DFT results

compound; symmetry; measured; theory; remark; ratio of bulk modulus to shear modulus; compressional wave velocity [km s⁻¹]; shear wave velocity [km s⁻¹]; mean acoustic wave velocity [km s⁻¹]; T_Debye [K]; theoretical minimum κL [W/(m·K)]
cubic potassium cadmium trifluoride; Pm-3m; -; DFT (r2SCAN); -; 2.74; 4.88; 2.42; 2.71; 315; 0.82
tetragonal zirconium oxide sulfide; -; -; DFT (r2SCAN); -; 1.92; 7.37; 4.08; 4.55; 565; 1.5
Mg2CuSe3; P63/mcm; -; DFT (r2SCAN); metallic, and in good metals electrons carry most of the heat; 2.86; 4.48; 2.19; 2.46; 264; 0.64
Sr4P3; I-43d; -; r2SCAN+rVV10; metallic, and in good metals electrons carry most of the heat; 1.84; 4.53; 2.54; 2.83; 278; 0.58
Sr3In2Si4; C2/m; -; DFT (r2SCAN); metallic, and in good metals electrons carry most of the heat; 1.67; 4.53; 2.61; 2.90; 292; 0.62
CrFe; Cmme; -; DFT (r2SCAN); metallic, and in good metals electrons carry most of the heat; 1.97; 6.78; 3.73; 4.16; 550; 1.6
Fe2Y2Ba4O11; Pmc21; -; r2SCAN+U; -; 1.86; 5.54; 3.10; 3.45; 411; 1.0
Ni9Fe2Mo; P4/mmm; -; DFT (r2SCAN); metallic, and in good metals electrons carry most of the heat; 2.21; 6.26; 3.33; 3.72; 496; 1.4
La2Cu6P5; I4/mmm; -; DFT (r2SCAN); metallic, and in good metals electrons carry most of the heat; 2.49; 5.05; 2.58; 2.89; 340; 0.88
Na2Ni(C5O5)2·6H2O; P-1; -; r2SCAN+U+rVV10; -; 2.67; 4.48; 2.24; 2.51; 349; 1.1
Sc4La2Ge3O2; I4/mmm; -; DFT (r2SCAN); metallic, and in good metals electrons carry most of the heat; 1.47; 5.69; 3.40; 3.76; 412; 0.94
Bi2AlZr3Hf3; P-62m; -; DFT (r2SCAN); metallic, and in good metals electrons carry most of the heat; 1.84; 4.27; 2.40; 2.67; 281; 0.63
SnGeTe3; P-31m; -; r2SCAN+rVV10; metallic, and in good metals electrons carry most of the heat; 2.38; 2.71; 1.41; 1.57; 148; 0.31
calcite-type chromium orthoborate; -; -; r2SCAN+U; -; 1.71; 9.49; 5.44; 6.04; 875; 2.7
TlCa3; Fm-3m; -; DFT (r2SCAN); metallic, and in good metals electrons carry most of the heat; 1.86; 3.15; 1.76; 1.96; 183; 0.36
IrO2F; Cc; -; DFT (r2SCAN); metallic, and in good metals electrons carry most of the heat; 1.29; 4.31; 2.66; 2.94; 387; 1.1
Ba2GeS5; Cm; -; r2SCAN+rVV10; -; 2.50; 3.78; 1.93; 2.16; 214; 0.47
zinc-blende ZnTe; -; longitudinal speed of sound 3.8 km/s (298 K), Debye temperature 223 K (zincblende, from elastic constants, low-temperature limit); r2SCAN+rVV10; -; 2.07; 3.88; 2.10; 2.35; 230; 0.49
HgBeS2; Cm; -; DFT (r2SCAN); -; 2.24; 4.49; 2.37; 2.65; 294; 0.71
InNi2Y; Pmma; -; DFT (r2SCAN); metallic, and in good metals electrons carry most of the heat; 2.08; 4.63; 2.50; 2.79; 320; 0.79
Mo7Nb9; Pm-3m; -; DFT (r2SCAN); metallic, and in good metals electrons carry most of the heat; 3.14; 5.79; 2.74; 3.08; 358; 0.95
La2Cu4Ga3Si; P-4m2; -; DFT (r2SCAN); metallic, and in good metals electrons carry most of the heat; 2.21; 4.67; 2.48; 2.77; 315; 0.78
Sn2CoTi6; P-62m; -; DFT (r2SCAN); metallic, and in good metals electrons carry most of the heat; 1.85; 5.75; 3.22; 3.59; 411; 1.0
SnAgLaSe3; P21/m; -; r2SCAN+rVV10; -; 1.90; 3.37; 1.87; 2.09; 208; 0.44